Computed values

| Formula | Symmetry | Method | Vibrational free energy at 50 K [meV per atom] | Vibrational free energy at 100 K [meV per atom] | Vibrational free energy at 200 K [meV per atom] | Vibrational free energy at 298 K [meV per atom] | Vibrational free energy at 600 K [meV per atom] | Vibrational free energy at 1000 K [meV per atom] |
|---|---|---|---|---|---|---|---|---|
| KPrSiSe4 | P21 | r2SCAN+rVV10 | 29 | 23 | -1 | -36 | -185 | -442 |
| orthorhombic BaCuO2 (barium cuprate) | Cmcm, #63 | r²SCAN | 47 | 44 | 30 | 7 | -105 | -310 |
| Rb2AgBrF8 | Immm | r²SCAN | 40 | 35 | 15 | -14 | -145 | -377 |
| CuAl2Si2O7F2 | Pnma | r²SCAN | 91 | 90 | 86 | 75 | 11 | -125 |
| rhombohedral strontium lanthanum tin oxide SrLa2SnO6 | R-3, #148 | r²SCAN | 52 | 50 | 37 | 16 | -88 | -283 |
| Ba2NdAlO5 | P21 | r²SCAN | 54 | 50 | 35 | 12 | -99 | -302 |
| Ag2CrF5 | Immm | r2SCAN+U | 44 | 40 | 23 | -3 | -124 | -342 |
| Cs2Pt3S4 | Fmmm | r2SCAN+rVV10 | 31 | 25 | 2 | -32 | -178 | -431 |
| GaF3 | Cmcm | r²SCAN | 58 | 56 | 47 | 28 | -65 | -245 |
| tetragonal Nd2AlO3N | I4mm, #107 | r²SCAN | 64 | 63 | 54 | 37 | -51 | -223 |
| cubic RhSbSe | P213, #198 | r²SCAN | 32 | 29 | 12 | -15 | -143 | -372 |
| NiV3O8 | P1 | r2SCAN+U | 74 | 73 | 66 | 52 | -25 | -182 |
| Ba3GeS5 | I4/mcm | r2SCAN+rVV10 | 30 | 24 | 2 | -31 | -176 | -427 |